formula; symmetry; functional; remark; result
Ga4 La3 O12 Y1; No. 161; r2SCAN; -; "unit cell volume (hexagonal axes, 120 atoms) 1396 Å³; volume per atom 11.63 Å³"
MnCoGe; P-62m; r2SCAN; doubtful: it relaxed to a cell whose proportions differ from the given one's by over 8%; "unit cell volume 118.2 Å³; number of atoms in the cell 9; volume per atom 13.14 Å³"
Co1 Si1; No. 62; PBEsol; -; "unit cell volume 91.03 Å³; number of atoms in the cell 8"
Ga1 N3 Y2; No. 156; CHGNet 0.3.0+D3(BJ) (machine-learned potential); -; unit-cell volume (Z = 1) 96.48 Å³